First-principles data

We ran r2SCAN on BaIr2GaSn (P4/nmm, #129) and found that its mean atomic volume is 21.8 Å^3/atom.